First-principles data

HfTaTe (P4/nmm); optB86b-vdW; calculated density 11.85 g cm⁻³; decomposition energy (negative if stable) 26 meV/atom; DOS at EF 0.69 per eV per atom
KIO3 (Pna2_1); r²SCAN; calculated density 3.97 g cm⁻³; decomposition energy (negative if stable) -95 meV/atom; cohesive energy of the solid 3.12 eV per atom; vs lab value: KIO3 (monoclinic): density = 3.89 g/cm³ (298 K)
ArC6 (Im-3m); PBE; calculated density 3.76 g cm⁻³; cohesive energy of the solid 5.49 eV per atom
orthorhombic InS; r²SCAN+rVV10; calculated density 5.15 g cm⁻³; decomposition energy (negative if stable) -35 meV/atom; cohesive energy of the solid 3.57 eV per atom; vs lab value: density = 5.2 g/cm³ (orthorhombic, 298 K)
Hf2PbC MAX phase; r²SCAN; calculated density 13.32 g cm⁻³; cohesive energy of the solid 6.51 eV per atom; DOS at EF 0.36 per eV per atom
Ag2MnSnS4 (Pmn2_1); r²SCAN; calculated density 4.55 g cm⁻³; decomposition energy (negative if stable) 5 meV/atom; cohesive energy of the solid 3.53 eV per atom; vs lab value: density = 4.574 g/cm³ (agmantinite, orthorhombic, calculated from X-ray cell)
Nb4CoP (P4/mcc); r²SCAN; calculated density 8.18 g cm⁻³; decomposition energy (negative if stable) 74 meV/atom; cohesive energy of the solid 6.09 eV per atom; DOS at EF 0.76 per eV per atom; vs lab value: density = 8.2 g/cm³ (Nb4CoSi type, X-ray density, X-ray diffraction)
TlTiTaSe4 (P3m1); r²SCAN; calculated density 7.68 g cm⁻³; cohesive energy of the solid 4.54 eV per atom; DOS at EF 0.41 per eV per atom
KLi2S2 (I4/mmm); PBE; calculated density 1.96 g cm⁻³; decomposition energy (negative if stable) 157 meV/atom; cohesive energy of the solid 3.08 eV per atom
ScCrO2F2 (I4_1md); r²SCAN; calculated density 4.07 g cm⁻³; decomposition energy (negative if stable) 139 meV/atom; cohesive energy of the solid 5.81 eV per atom
Rb2FeI3Br (P2_1); r²SCAN+U; calculated density 3.38 g cm⁻³; decomposition energy (negative if stable) 26 meV/atom
MgPd3H (Pm-3m); r²SCAN; calculated density 9.01 g cm⁻³; cohesive energy of the solid 3.72 eV per atom; DOS at EF 0.65 per eV per atom